Calculated properties

Calculations on NiPdTaTe3 (P21/m) with r2SCAN+rVV10 yield an electrons per atom (filled shells, Te 5s) of 1.8, a band centre from the Fermi level (filled shells, Te 5s) of -11.61 eV, an electrons per atom (filled shells, Te 5p) of 4.2 and a band centre from the Fermi level (filled shells, Te 5p) of -3.40 eV.

With r2SCAN, we obtain for Ti2VAl2 (Amm2) an electrons per atom (filled shells, Ti 3d) of 3.0, a band centre from the Fermi level (filled shells, Ti 3d) of -1.51 eV, an electrons per atom (filled shells, V 3d) of 4.0, a band centre from the Fermi level (filled shells, V 3d) of -1.70 eV, an electrons per atom (filled shells, Al 3p) of 2.5 and a band centre from the Fermi level (filled shells, Al 3p) of -3.16 eV.

Calculations on C17H10F6N2NiOS2 (P-1) with r2SCAN+rVV10 yield an electrons per atom (filled shells, C 2p) of 2.6, a band centre from the valence band top (filled shells, C 2p) of -5.46 eV, an electrons per atom (filled shells, O 2p) of 4.6, a band centre from the valence band top (filled shells, O 2p) of -3.74 eV, an electrons per atom (filled shells, S 3p) of 4.2 and a band centre from the valence band top (filled shells, S 3p) of -2.96 eV.

Calculations on orthorhombic Hg3 S2 Se1 (Cmc2$_{1}$) with r2SCAN+rVV10 yield an electrons per atom (filled shells, Hg 5d) of 10, a band centre from the Fermi level (filled shells, Hg 5d) of -6.60 eV, an electrons per atom (filled shells, Se 4p) of 5.0, a band centre from the Fermi level (filled shells, Se 4p) of -2.47 eV, an electrons per atom (filled shells, S 3p) of 5.0 and a band centre from the Fermi level (filled shells, S 3p) of -2.92 eV.

Calculations on Sr3Mn2O7 (I4/mmm) with r2SCAN+U yield an electrons per atom (filled shells, Mn 3d) of 4.8, a band centre from the valence band top (filled shells, Mn 3d) of -4.08 eV, an electrons per atom (filled shells, O 2p) of 5.1 and a band centre from the valence band top (filled shells, O 2p) of -2.14 eV.

With r2SCAN, we obtain for tetragonal Mn2 O2 Se1 (I4/mmm) an electrons per atom (filled shells, Mn 3d) of 5.2, a band centre from the Fermi level (filled shells, Mn 3d) of -3.38 eV, an electrons per atom (filled shells, O 2p) of 5.2, a band centre from the Fermi level (filled shells, O 2p) of -5.36 eV, an electrons per atom (filled shells, Se 4p) of 4.2 and a band centre from the Fermi level (filled shells, Se 4p) of -3.18 eV.

With r2SCAN, we obtain for monoclinic Co1 Ge2 Ir1 Nb2 (Pm) an electrons per atom (filled shells, Nb 4d) of 4.1, a band centre from the valence band top (filled shells, Nb 4d) of -2.28 eV, an electrons per atom (filled shells, Co 3d) of 7.9, a band centre from the valence band top (filled shells, Co 3d) of -1.72 eV, an electrons per atom (filled shells, Ir 5d) of 7.9 and a band centre from the valence band top (filled shells, Ir 5d) of -3.23 eV.

Calculations on Y4AsTe2Se (P2/m) with r2SCAN+rVV10 yield an electrons per atom (filled shells, Y 4d) of 2.2, an electrons per atom (filled shells, As 4s) of 1.5, a band centre from the Fermi level (filled shells, As 4s) of -11.64 eV, an electrons per atom (filled shells, As 4p) of 3.9, a band centre from the Fermi level (filled shells, As 4p) of -3.56 eV and an electrons per atom (filled shells, Te 5s) of 1.6.